Computed values

We ran r2SCAN on BaGaGeSi4 in Pnma and found that its density is 4.40 g/cm³, its cohesive energy is 4.13 eV/atom and its states at Fermi level is 0.142 per eV per atom.

When amorphous Ta48W26Ge17Ti9 oxide is calculated with r2SCAN+rVV10 (remark: a learned potential made the glass; the cells have voids), the density is 6.01 g/cm³.

We ran r2SCAN on La2Te3O12 in C2/c, monoclinic and found that its density is 6.06 g/cm³ and its cohesive energy is 4.74 eV/atom.

We ran r2SCAN+rVV10 on dolomite-type MgCdC2O6 and found that its density is 4.19 g/cm³, its energy above competing phases is -7 meV/atom and its cohesive energy is 5.48 eV/atom.